DFT results

r²SCAN+SOC run on Cr4 Sn1 Te8 in R3̄m finished: spin magnetisation = 0.34 T
r²SCAN+SOC run on Al1 B2 Mn1 O8 Pb2 in P2₁/c finished: spin magnetisation = 0.27 T
r²SCAN+SOC run on Co7 Pt3 in C2/m finished: spin magnetisation = 1.41 T
r²SCAN+SOC run on Mn5 Ta6 V1 in Cmmm finished: spin magnetisation = 0.11 T
r²SCAN+SOC run on Al2 Co2 Mn2 Ni1 Pt1 in P4̄m2 finished: spin magnetisation = 1.16 T
r²SCAN+SOC run on Ag2 As1 Mn1 S4 in I4̄ finished: spin magnetisation = 0.26 T
r²SCAN+SOC run on Cr1 I1 Se1 in Cmcm finished: spin magnetisation = 0.40 T
r²SCAN+SOC run on Cu1 Pd8 Pt2 in C2/m finished: spin magnetisation = 0.18 T
r²SCAN+SOC run on Co1 Mn4 Ru1 in Cmmm finished: spin magnetisation = 0.12 T
r²SCAN+SOC run on Co1 Mn2 S4 in Fd3̄m finished: spin magnetisation = 0.48 T
r²SCAN+SOC run on Sc3Ni8Rh in R3m finished: spin magnetisation = 0.19 T
r²SCAN+SOC run on B2 Ru5 Si1 V2 in P4/mbm finished: spin magnetisation = 0.09 T
r²SCAN+SOC run on Ca1 Mn4 S8 in R3̄m finished: spin magnetisation = 0.19 T
r²SCAN+SOC run on B2 F8 Mn1 in C2/m finished: spin magnetisation = 0.48 T
r²SCAN+SOC run on Ce1 Cr1 O6 Zr1 in P4₂nm finished: spin magnetisation = 0.21 T
r²SCAN+SOC run on Al1 B2 Cr1 Fe1 in Amm2 finished: spin magnetisation = 0.25 T
r²SCAN+SOC run on Co6 Fe1 in R3̄m finished: spin magnetisation = 2.15 T
r²SCAN+SOC run on Ni4Pt5Ag in P4/mmm finished: spin magnetisation = 0.46 T
r²SCAN+SOC run on Fe5 Ga2 Zn1 in I4/mmm finished: spin magnetisation = 1.46 T